Simulation summary

a-La₂Si₂O₇ on a 4H-SiC substrate by r²SCAN (remark: a learned potential made the glass) -> insulator mass density ρ 4.48 g/cc, insulator ε∞ 3.16
amorphous Si0.9P0.1O1.76N0.2 on GaN by r²SCAN (remark: a learned potential made the glass) -> insulator mass density ρ 2.283 g/cc, insulator ε∞ 2.258